According to N12, CuO (copper(II) oxide) in P4_2/mmc has a cell volume (Z = 2) of 42.99 Å³. According to DFT-PBEsol, InZr6C in R-3 has a cell volume (hexagonal axes, 24 atoms) of 486.4 Å³ and a volume per atom of 20.27 Å³. At the DFT-PBEsol level, CdSiO3 in C2/m shows a cell volume (Z = 4) of 198.2 Å³ and a volume per atom of 9.910 Å³. At the DFT (r2SCAN) level, SiB4As3 in P-43m shows a cell volume (Z = 1) of 107.7 Å³.